Calculated properties

[r²SCAN+U] Ca5Co2Sc2O12 (space group C2): average QTAIM charge of Ca = 1.59 e, average QTAIM charge of Co = 1.59 e, average QTAIM charge of Sc = 2.01 e, average QTAIM charge of O = -1.26 e
[DFT-r2SCAN] Sc2Ni6C (space group Fm-3m): average QTAIM charge of Sc = 1.56 e, average QTAIM charge of Ni = -0.34 e, average QTAIM charge of C = -1.06 e
[DFT-r2SCAN] Sr2Ag5Ga4 (space group Fmmm): average QTAIM charge of Sr = 1.41 e, average QTAIM charge of Ag = -0.49 e, average QTAIM charge of Ga = -0.09 e
[DFT-r2SCAN] ZrPd5 (space group Cmmm): average QTAIM charge of Zr = 1.84 e, average QTAIM charge of Pd = -0.37 e